{"formula": "Tb5SiTe4", "sg": "I4/m, No. 87", "xc": "r2SCAN+rVV10", "unit cell volume (20 atoms) [Å³]": 565.6}
{"formula": "AgCuI2", "sg": "P-4m2, No. 115", "xc": "MS2", "unit cell volume (Z = 1) [Å³]": 122.0}
{"formula": "SrPbBr4", "sg": "P4/nmm", "xc": "r2SCAN+D3(BJ)", "unit cell volume [Å³]": 383.2, "number of formula units Z": 2}
{"formula": "MgTb", "sg": "Pm-3m, No. 221", "xc": "r²SCAN", "unit cell volume [Å³]": 54.94, "number of atoms in the cell": 2, "volume per atom [Å³]": 27.47}
{"formula": "Mg2Ba2As2O", "sg": "I4/mmm, No. 139", "xc": "GGA-PBEsol", "unit cell volume [Å³]": 324.7, "number of atoms in the cell": 14}
{"formula": "AlNiCrTi", "sg": "F-43m, No. 216", "xc": "r²SCAN", "unit cell volume (Z = 4) [Å³]": 224.0}
{"formula": "WSi", "sg": "P4/nmm, No. 129", "xc": "r²SCAN", "unit cell volume (4 atoms) [Å³]": 55.96}
{"formula": "ZrTiVSi6", "sg": "Cm", "xc": "r²SCAN", "unit cell volume (18 atoms) [Å³]": 258.9}
{"formula": "SrNiSi2", "sg": "R3m", "xc": "WC", "unit cell volume (hexagonal axes, 12 atoms) [Å³]": 228.7}
{"formula": "Tc7C", "sg": "P21", "xc": "r²SCAN", "unit cell volume (Z = 2) [Å³]": 211.8, "volume per atom [Å³]": 13.24}
{"formula": "Al5W", "sg": "P6322, No. 182", "xc": "LAK", "unit cell volume [Å³]": 181.7, "number of atoms in the cell": 12}
{"formula": "AuLiCl2", "sg": "R-3m, No. 166", "xc": "r2SCANh", "unit cell volume (hexagonal axes) [Å³]": 257.6, "number of formula units Z": 3, "volume per atom [Å³]": 21.47}
{"formula": "UCeK2N4", "sg": "P2/m, No. 10", "xc": "r²SCAN", "unit cell volume (Z = 1) [Å³]": 139.7, "volume per atom [Å³]": 17.46}
{"formula": "Ti2Co", "sg": "Fd-3m", "xc": "SevenNet-l3i5 (machine-learned potential)", "unit cell volume [Å³]": 1414, "number of formula units Z": 32, "volume per atom [Å³]": 14.73}
{"formula": "Mg3Au4Zn", "sg": "P4/mmm", "xc": "r²SCAN", "unit cell volume (8 atoms) [Å³]": 136.0}
{"formula": "ZnBa2O3", "sg": "P-3m1, No. 164", "xc": "HSE", "unit cell volume [Å³]": 100.2, "number of atoms in the cell": 6}
{"formula": "MgYIr4", "sg": "F-43m", "xc": "r²SCAN", "unit cell volume (Z = 4) [Å³]": 411.1}
{"formula": "InCsBr2", "sg": "R-3m, No. 166", "xc": "GGA-PBEsol", "unit cell volume (hexagonal axes) [Å³]": 481.6, "number of formula units Z": 3, "volume per atom [Å³]": 40.13}
{"formula": "TiCa3CP2", "sg": "P-6m2, No. 187", "xc": "SevenNet-l3i5 (machine-learned potential)", "unit cell volume (Z = 1) [Å³]": 152.5}
{"formula": "Sn3Pd2Sr3", "sg": "C2/m, No. 12", "xc": "GGA-PBEsol", "unit cell volume (Z = 2) [Å³]": 435.7}
{"formula": "cubic Sc2O3", "sg": "Ia-3", "xc": "optB86b-vdW", "unit cell volume [Å³]": 950.4, "number of atoms in the cell": 80}
{"formula": "CsInTe2", "sg": "I4/mcm", "xc": "HSE", "unit cell volume [Å³]": 654.6, "number of formula units Z": 4}
{"formula": "InBF4 (indium(I) tetrafluoroborate)", "sg": "Pnma, No. 62", "xc": "r2SCAN+rVV10", "unit cell volume (Z = 4) [Å³]": 354.0}
{"formula": "ordered In0.5Ga0.5N", "sg": "Ima2, No. 46", "xc": "GGA-PBE", "unit cell volume [Å³]": 443.8, "number of atoms in the cell": 32, "volume per atom [Å³]": 13.87}
{"formula": "CsNa3Th2F12", "sg": "R3", "xc": "r²SCAN", "unit cell volume (hexagonal axes) [Å³]": 884.0, "number of atoms in the cell": 54, "volume per atom [Å³]": 16.37}
{"formula": "Cu2Pd3W", "sg": "P4/mmm, No. 123", "xc": "EAM (force field)", "remark": "doubtful: it relaxed to a cell whose proportions differ from the given one's by over 8%", "unit cell volume (6 atoms) [Å³]": 87.60}
{"formula": "CdAsTe3", "sg": "C2/m, No. 12", "xc": "optB88-vdW", "unit cell volume (Z = 4) [Å³]": 675.9, "volume per atom [Å³]": 33.79}
{"formula": "In2TeSe", "sg": "P4/mmm, No. 123", "xc": "MACE-MPA-0 (machine-learned potential)", "unit cell volume [Å³]": 115.7, "number of formula units Z": 1, "volume per atom [Å³]": 28.92}
{"formula": "CuIr3", "sg": "I4/mmm, No. 139", "xc": "rMS-RPBEl", "unit cell volume [Å³]": 107.6, "number of formula units Z": 2, "volume per atom [Å³]": 13.45}
{"formula": "Ti2WZrO8", "sg": "Pmmm, No. 47", "xc": "SevenNet-l3i5 (machine-learned potential)", "unit cell volume (Z = 1) [Å³]": 142.2}
{"formula": "OsSbS", "sg": "P21/c, No. 14", "xc": "GGA-PBE", "unit cell volume (12 atoms) [Å³]": 227.6}
{"formula": "W3Hf3C5", "sg": "Cm, No. 8", "xc": "GGA-PBEsol", "unit cell volume [Å³]": 263.5, "number of formula units Z": 2}